Calculations on Cu3Ge4S42Sc7W12 [No. 1] with r2SCAN meta-GGA yield a conventional cell volume (Z = 1) of 1374 Å³. Calculations on Ge3NbSi3Ta2 [No. 5] with PET-OMat-S (machine-learned potential) yield a conventional cell volume (Z = 2) of 280.4 Å³ and a volume per atom of 15.58 Å³.